Q: What does r2SCAN meta-GGA give for Nb3PTe3 (P63/m)?
A: The electrons per atom (filled shells, Te 5p) is 4.1 and the band centre from the Fermi level (filled shells, Te 5p) is -3.62 eV.

Q: What does r2SCAN meta-GGA give for PtZn3Rb2F12 (R-3m)?
A: The electrons per atom (filled shells, Rb 4p) is 6.0, the band centre from the valence band top (filled shells, Rb 4p) is -9.18 eV, the electrons per atom (filled shells, Zn 3d) is 9.9, the band centre from the valence band top (filled shells, Zn 3d) is -3.63 eV, the electrons per atom (filled shells, Pt 5d) is 7.4 and the band centre from the valence band top (filled shells, Pt 5d) is -4.06 eV.